YAuZn2Ge [I4mm]
functional: GGA-PBEsol
unit cell volume: 182.8 Å³
number of atoms in the cell: 10

GdCu2Al3 [P6/mmm]
functional: GGA-PBEsol
volume of the unit cell (6 atoms): 98.24 Å³

orthorhombic silver tetrathioarsenate [Pmn2_1, no. 31]
functional: r²SCAN
unit cell volume: 361.3 Å³
number of formula units Z: 2

Sc2Ir5ZnB2 [P4/mbm]
functional: r²SCAN
unit-cell volume: 265.4 Å³
number of formula units Z: 2
volume per atom: 13.27 Å³

rhombohedral SnCsP [R3m, no. 160]
functional: DFT-LDA
unit-cell volume (hexagonal axes): 283.6 Å³
number of atoms in the cell: 9
volume per atom: 31.51 Å³

TaZnBi [I4/mmm]
functional: GGA-PBEsol
unit cell volume (Z = 4): 244.2 Å³
volume per atom: 20.35 Å³

monoclinic ordered Mg0.25Cd0.75O [Cm, no. 8]
functional: GGA-PBE
volume of the conventional unit cell: 250.1 Å³
number of atoms in the cell: 16

monoclinic SiHSeF [Pm, no. 6]
functional: r2SCAN+rVV10
unit cell volume: 73.92 Å³
number of atoms in the cell: 4
volume per atom: 18.48 Å³

monoclinic SnBa2Te3 [C2/c, no. 15]
functional: GGA-PBEsol
unit cell volume: 939.0 Å³
number of atoms in the cell: 24

rhombohedral Mn4ZnS5 [R3m, no. 160]
functional: r2SCAN+rVV10
unit cell volume (hexagonal axes, Z = 6): 1240 Å³
volume per atom: 20.67 Å³

tetragonal Ti3BaO6 [P4/mmm, no. 123]
functional: MACE-MPA-0 (machine-learned potential)
volume of the conventional unit cell (Z = 1): 123.2 Å³

Sb4TeSe3Br4 [P3m1]
functional: r2SCAN+D3(BJ)
unit cell volume: 371.3 Å³
number of formula units Z: 1